First-principles data

Task: estimate the PET-OMat-S (machine-learned potential) result for ordered Hg0.5Zn0.5S (#186).
Answer: volume of the unit cell 187.4 Å³, number of atoms in the cell 8 and volume per atom 23.42 Å³

Task: estimate the PET-OMAD-S (machine-learned potential) result for γ-TiAl (P4/mmm).
Answer: volume of the unit cell 31.55 Å³ and number of atoms in the cell 2

Q: What does PET-OMat-S (machine-learned potential) give for In5GaAl4P6Sb4 (#8)?
A: The volume of the unit cell (40 atoms) is 1086 Å³ and the volume per atom is 27.16 Å³.

Task: estimate the r2SCAN+U result for Rb3NiF5 (P4/mmm).
Answer: volume of the unit cell (Z = 1) 160.0 Å³